Calculated properties

| Formula | Space group | Case | Theory | Result |
|---|---|---|---|---|
| Ca5Ga6O14 | Cmc21 | interstitial O | r2SCAN with HSE06 band edges | ZPL (e⁻ capture at q = -1) 2.46 eV; Franck–Condon shift for electron capture at charge -1 1.77 eV; mean phonon energy ħω for electron capture at q = -1 55 meV; S (Huang–Rhys, lower bound) for e⁻ capture at q = -1 32.4; classical barrier height Eb for radiationless electron capture at defect charge -1 0.07 eV |
| Cu4FeTiO6 | C2/m | - | r2SCAN+U | volumetric mass density 5.37 g/cm3; decomposition energy ΔEd (compound minus competing phases) 24 meV atom⁻¹ |
| Cu2BeSiTe4 | I-42m | F substitutional on Te (F_Te), at the chemical potential limit most favorable to the defect | r2SCAN+rVV10 with HSE06 band edges | E_f(q = +1, EF = E_VBM) 2.53 eV; E_f(q = -1, EF = E_VBM) 2.93 eV; E_f(q = -2, EF = E_VBM) 3.81 eV; E_f(q = -3, EF = E_VBM) 5.13 eV |
| CdMgZn3O5 | P1 | +2.4% [010] uniaxial strain | PET-OMAD-S (machine-learned potential) | atomic volume 12.6 Å³ per atom |